With Slack's formula on r2SCAN+rVV10's elastic constants, we obtain for Mg8O7(OH)2 in C2/m a κ_lat at 300 K from Slack's equation of 19.3 W m⁻¹ K⁻¹.
Calculations on DyWB4 in Pbam with Slack's formula on r2SCAN's elastic constants yield a κ_lat at 300 K from Slack's equation of 45.9 W m⁻¹ K⁻¹.